- B2 FeCo (Pm-3m): r2SCAN, harmonic ratio of upper to lower edge energy of the lowest-energy phonon gap with the r2SCAN meta-GGA (taken as 1 if gapless) 1, ZPVE (r²SCAN) 43.6 meV per atom, harmonic vibrational entropy at 298 K from r2SCAN 48.0 J/(mol K)
- YSrNaH6 (P3): r2SCAN, harmonic ratio of upper to lower edge energy of the lowest-energy phonon gap with the r2SCAN meta-GGA (taken as 1 if gapless) 2.44, ZPVE (r²SCAN) 119.8 meV per atom, harmonic vibrational entropy at 298 K from r2SCAN 124.2 J/(mol K)
- Cd3HgAs2I3 (Pa-3), element: Hg: r2SCAN, harmonic ratio of upper to lower edge energy of the lowest-energy phonon gap with the r2SCAN meta-GGA (taken as 1 if gapless) 1.05, ZPVE (r²SCAN) 17.6 meV per atom, harmonic vibrational entropy at 298 K from r2SCAN 465.3 J/(mol K), centroid of the Hg-projected phonon DOS calculated with r2SCAN 48 1/cm, average force constant of the Hg atoms from the r2SCAN meta-GGA 58 N/m
- CaAl2Si2-type Mg2BaAs2: r2SCAN, harmonic ratio of upper to lower edge energy of the lowest-energy phonon gap with the r2SCAN meta-GGA (taken as 1 if gapless) 1.13, ZPVE (r²SCAN) 30.8 meV per atom, harmonic vibrational entropy at 298 K from r2SCAN 170.5 J/(mol K)
- Hf3Si (Pm-3n): r2SCAN, harmonic ratio of upper to lower edge energy of the lowest-energy phonon gap with the r2SCAN meta-GGA (taken as 1 if gapless) 1, ZPVE (r²SCAN) 23.8 meV per atom, harmonic vibrational entropy at 298 K from r2SCAN 162.0 J/(mol K)
- CuAg3I4 (P-43m), element: Ag: r2SCAN+rVV10, harmonic ratio of upper to lower edge energy of the lowest-energy phonon gap with the r2SCAN meta-GGA (taken as 1 if gapless) 1.07, ZPVE (r²SCAN) 15.5 meV per atom, harmonic vibrational entropy at 298 K from r2SCAN 427.2 J/(mol K), centroid of the Ag-projected phonon DOS calculated with r2SCAN 69 1/cm, average force constant of the Ag atoms from the r2SCAN meta-GGA 41 N/m, r2SCAN rms vibrational amplitude of Ag per Cartesian direction at 0 K 0.0616 Å
- Zn2SrO3 (Cmc21): r2SCAN, harmonic ratio of upper to lower edge energy of the lowest-energy phonon gap with the r2SCAN meta-GGA (taken as 1 if gapless) 1.11, ZPVE (r²SCAN) 53.2 meV per atom, harmonic vibrational entropy at 298 K from r2SCAN 148.8 J/(mol K)
- Nb4Sr3O8Te (P21/m): r2SCAN, harmonic ratio of upper to lower edge energy of the lowest-energy phonon gap with the r2SCAN meta-GGA (taken as 1 if gapless) 1.12, ZPVE (r²SCAN) 61.0 meV per atom, harmonic vibrational entropy at 298 K from r2SCAN 334 J/(mol K)
- TiKON (Pca21): r2SCAN, harmonic ratio of upper to lower edge energy of the lowest-energy phonon gap with the r2SCAN meta-GGA (taken as 1 if gapless) 1.02, ZPVE (r²SCAN) 62.0 meV per atom, harmonic vibrational entropy at 298 K from r2SCAN 94.4 J/(mol K)
- Ir8As8Te3Se5 (R3): r2SCAN+rVV10, harmonic ratio of upper to lower edge energy of the lowest-energy phonon gap with the r2SCAN meta-GGA (taken as 1 if gapless) 1, ZPVE (r²SCAN) 35.9 meV per atom, harmonic vibrational entropy at 298 K from r2SCAN 701 J/(mol K)
- Hf3Mg2Li2N6 (R-3m): r2SCAN, harmonic ratio of upper to lower edge energy of the lowest-energy phonon gap with the r2SCAN meta-GGA (taken as 1 if gapless) 1, ZPVE (r²SCAN) 71.7 meV per atom, harmonic vibrational entropy at 298 K from r2SCAN 221 J/(mol K)
- Ga2SiS (I-42d): r2SCAN, harmonic ratio of upper to lower edge energy of the lowest-energy phonon gap with the r2SCAN meta-GGA (taken as 1 if gapless) 1.19, ZPVE (r²SCAN) 41.7 meV per atom, harmonic vibrational entropy at 298 K from r2SCAN 114.4 J/(mol K)